r2SCAN+rVV10 predicts that Rb4Ce3US8 in R-3m has a nearest-neighbour U–S distance of 2.85 Å, a nearest-neighbour Ce–S distance of 2.88 Å and a nearest-neighbour Rb–S distance of 3.34 Å. r2SCAN+U and HSE06 predicts that cubic Cs2CrF6 in Fm-3m has a maximum polar LO phonon wavenumber of 655 cm⁻¹.